Computed values

formula	space group	case	theory	Sommerfeld coefficient γ [mJ/(mol K²)]
tetragonal GaNiPt2	I4/mmm, tetragonal	-	PBEsol+DMFT	15.608
IrRu7	Fm-3m	-	PBEsol+DMFT	22.864
cubic Ni7Re	Fm-3m, cubic	-	PBEsol+DMFT	45.640
trigonal VHf2CN2(11-20)	P3m1, trigonal	6.3 Å slab	PBEsol+DMFT	7.476
CuRu	-	film, in (11-20) orientation,, slab thickness of about 8 Å	PBEsol+DMFT	8.158
trigonal dimolybdenum nitride (Mo2N)	P-31m, trigonal	-	PBEsol+DMFT	5.598
Ti2Pt3Zn2	R-3m	-	PBEsol+DMFT	10.115
rhombohedral AgCo3Ca2	R-3m, rhombohedral	-	PBEsol+DMFT	168.42